Calculated properties

Rb3TaSe4 (I-43m, no. 217) by AM05 -> formation enthalpy -1.2 eV atom⁻¹
Cs2OsH7 (C2/c, no. 15) by r2SCAN -> formation enthalpy -0.2 eV atom⁻¹
Ti2Ta4Si3C3 (C2/c, no. 15) by r2SCAN -> formation enthalpy -0.7 eV atom⁻¹
VBe15Si16As32 (I-4, no. 82) by r2SCANh -> formation enthalpy -0.3 eV atom⁻¹
Zr3Au5 (P4/mmm) by PET-OMat-S (machine-learned potential) -> formation enthalpy -0.6 eV atom⁻¹
Ti2AuAl (P4/mmm) by r2SCAN -> formation enthalpy -0.5 eV atom⁻¹
LaPdP (I4_1md, no. 109) by r2SCAN+rVV10 -> formation enthalpy -1.4 eV atom⁻¹
In5AlAs3Sb3 (P3m1, no. 156) by PET-MAD-S 1.6 (machine-learned potential) -> formation enthalpy -0.3 eV atom⁻¹
Mo2O3 (R-3c) by r2SCAN+U -> formation enthalpy -1.9 eV atom⁻¹
YNbO4 (yttrium niobate) (Cmmm, no. 65) by RPA@r2SCAN -> formation enthalpy -3.2 eV atom⁻¹
Na4HClBr2 (P2/m, no. 10) by HSE06 -> formation enthalpy -1.4 eV atom⁻¹
Ba16Cu7ThHfTe7O48 (P4/mmm, no. 123) by r2SCAN+U -> formation enthalpy -2.3 eV atom⁻¹
LuAsO4 (lutetium arsenate) (P4/nbm, no. 125) by r2SCAN -> formation enthalpy -2.6 eV atom⁻¹
Ca2GeS4 (Pnma) by r2SCAN+rVV10 -> formation enthalpy -1.6 eV atom⁻¹
Hf3VTe8 (R-3m) by r2SCAN+rVV10 -> formation enthalpy -0.8 eV atom⁻¹
CaScPt2Al (I-4m2, no. 119) by mBEEF -> formation enthalpy -1.1 eV atom⁻¹
CuNi2(PO4)2 (P2_1/c, no. 14) by r2SCAN+U -> formation enthalpy -1.9 eV atom⁻¹
Sr4BiO7 (P2_1, no. 4) by r2SCAN -> formation enthalpy -2.3 eV atom⁻¹
InAl3Te4 (P63mc) by r2SCAN+rVV10 -> formation enthalpy -0.4 eV atom⁻¹
K2MgZnF6 (P4/mmm, no. 123) by r2SCAN -> formation enthalpy -3.2 eV atom⁻¹
Ni4Ir2In2C (P4/mmm, no. 123) by r2SCAN -> formation enthalpy -0.1 eV atom⁻¹
Cs3Ba2NpO6 (C2/m, no. 12) by r2SCAN -> formation enthalpy -2.6 eV atom⁻¹
B3GaN4 (P3m1, no. 156) by r2SCAN+D4 (remark: doubtful: it includes the strain energy of another functional's geometry) -> formation enthalpy -0.9 eV atom⁻¹
MgCrIn4Se8 (R3m, no. 160) by PBEsol -> formation enthalpy -0.6 eV atom⁻¹
CsK2Ag3C6 (C2/m, no. 12) by PBEsol -> formation enthalpy 0.4 eV atom⁻¹
alpha-copper gallium oxide by r2SCAN+rVV10 -> formation enthalpy -1.6 eV atom⁻¹
Na2SnI4 (Cmmm, no. 65) by LDA -> formation enthalpy -1.2 eV atom⁻¹
Ca2YCu2Si2S (R-3m) by r2SCAN -> formation enthalpy -1.1 eV atom⁻¹
La2NiIr3Ge4 (P-4m2) by r2SCAN -> formation enthalpy -0.8 eV atom⁻¹
YRhAl11 (C2/m, no. 12) by r2SCAN -> formation enthalpy -0.3 eV atom⁻¹
MgMnV4O12 (C2, no. 5) by r2SCAN+U -> formation enthalpy -2.4 eV atom⁻¹
Hf4Zr3N (C2) by r2SCAN -> formation enthalpy -0.5 eV atom⁻¹